r²SCAN predicts that BaLa(BO3)2 (space group R-3) has an ε2^inter(0.5 eV) of 0.03, an ε2^inter(0.75 eV) of 0.07, an ε2^inter(1 eV) of 1.9, an ε2^inter(1.25 eV) of 3.9, an ε2^inter(1.5 eV) of 2.8 and an ε2^inter(2 eV) of 0.47. r²SCAN predicts that Pt₃P₂ (space group C2/c, monoclinic) has an ε2^inter(0.5 eV) of 56, an ε2^inter(0.75 eV) of 54, an ε2^inter(1 eV) of 45, an ε2^inter(1.25 eV) of 36, an ε2^inter(1.5 eV) of 30 and an ε2^inter(2 eV) of 22. r²SCAN gives ZnSrSi₂ (space group Cmcm, orthorhombic) an ε2^inter(0.5 eV) of 28, an ε2^inter(0.75 eV) of 21, an ε2^inter(1 eV) of 20, an ε2^inter(1.25 eV) of 15, an ε2^inter(1.5 eV) of 15 and an ε2^inter(2 eV) of 13. r²SCAN predicts that Fe₅Zr₂B₄ (space group Fmmm, orthorhombic) has an ε2^inter(0.5 eV) of 63, an ε2^inter(0.75 eV) of 43, an ε2^inter(1 eV) of 31, an ε2^inter(1.25 eV) of 24, an ε2^inter(1.5 eV) of 24 and an ε2^inter(2 eV) of 21. r²SCAN gives InAu₄Zr₅ (space group P4/mmm, tetragonal) an ε2^inter(0.5 eV) of 72, an ε2^inter(0.75 eV) of 47, an ε2^inter(1 eV) of 32, an ε2^inter(1.25 eV) of 22, an ε2^inter(1.5 eV) of 14 and an ε2^inter(2 eV) of 11. r²SCAN gives Mg3Cu2Al (space group Fd-3m) an ε2^inter(0.5 eV) of 86, an ε2^inter(0.75 eV) of 118, an ε2^inter(1 eV) of 79, an ε2^inter(1.25 eV) of 67, an ε2^inter(1.5 eV) of 55 and an ε2^inter(2 eV) of 25. r²SCAN gives ZnTi₃C (space group Pm3̄m, cubic) an ε2^inter(0.5 eV) of 0.86, an ε2^inter(0.75 eV) of 4.9, an ε2^inter(1 eV) of 12, an ε2^inter(1.25 eV) of 23, an ε2^inter(1.5 eV) of 19 and an ε2^inter(2 eV) of 24. r²SCAN gives Y2In3Sn (space group Pmm2) an ε2^inter(0.5 eV) of 71, an ε2^inter(0.75 eV) of 65, an ε2^inter(1 eV) of 53, an ε2^inter(1.25 eV) of 43, an ε2^inter(1.5 eV) of 35 and an ε2^inter(2 eV) of 25.